triclinic La₂MgCrO₆ [P1̄] / r2SCAN+U / net spin moment: 0.0 μB/atom